formula; space group; method; remark; total magnetic moment [μB/formula unit]
Br₅KLiNp; C2/c; r2SCAN+rVV10; -; 4.0
MoCo5; Cmmm; optB86b-vdW; another spin order may be lower; 4.69